Computed values

Ba2GaTiSe5 (Cmc21) was studied in r2SCAN+rVV10, where its energy span of the magnon dispersion equals 83 meV. tetragonal Ga2SnZr5 (#140) was studied in r2SCAN meta-GGA, where its energy span of the magnon dispersion equals 599 meV.